DFT results

Formula & Space group & Method & Computed least direct gap [eV] \\
\hline
CuPaO4 & P4/nmm & HSE06 hybrid DFT & 2.55 \\
TiMnSr$_2$O$_6$ & No. 123 & r²SCAN+U & 0.68 \\